Computed values

compound, symmetry, functional, remark, result
Mn2ReO6, P-31m, DFT (r2SCAN), -, unit-cell volume (Z = 1) 89.01 Å³; volume per atom 9.890 Å³
Mn2Ga2Si, P-3m1, PET-OMat-S (machine-learned potential), -, unit cell volume 72.26 Å³; number of atoms in the cell 5; volume per atom 14.45 Å³
AlB2-type chromium diboride, -, r2SCAN+rVV10, doubtful, unit-cell volume (Z = 1) 23.52 Å³
Zr4AlCN4, Imm2, MACE-MPA-0 (machine-learned potential), -, unit-cell volume 237.2 Å³; number of atoms in the cell 20
lithium hydroxide, I41/acd, DFT (r2SCAN), -, conventional cell volume 366.2 Å³; number of formula units Z 16
Sr4SiAs4, P-43n, r2SCAN+rVV10, -, unit cell volume 2055 Å³; number of formula units Z 8
K2In2BiSb, P4/nmm, r2SCAN+rVV10, -, unit-cell volume (12 atoms) 437.0 Å³
MnPd5P, P4/mmm, HSE12, -, cell volume V 104.7 Å³; number of formula units Z 1